Simulation summary

4H-SiC (space group P63mc), Cl on C's site next to a vacancy of C by DFT-HSE06 (remark: Cl_C–v_C(+5) may not be converged) → association energy for p-type limit, E<sub>F</sub> = E<sub>v</sub> (energy cost of separating the pair) -1.91 eV
monoclinic zirconia (space group P2<sub>1</sub>/c, #14), complex of a Mg dopant on a Zr site and a Sc dopant on a Zr site by PBE0 → association energy for (Mg<sub>Zr</sub>-Sc<sub>Zr</sub>)<sup>1-</sup> formed from Mg<sub>Zr</sub><sup>0</sup> + Sc<sub>Zr</sub><sup>1-</sup> (energy cost of separating the pair) 0.25 eV, association energy for (Mg<sub>Zr</sub>-Sc<sub>Zr</sub>)<sup>3-</sup> formed from Mg<sub>Zr</sub><sup>2-</sup> + Sc<sub>Zr</sub><sup>1-</sup> (energy cost of separating the pair) -0.30 eV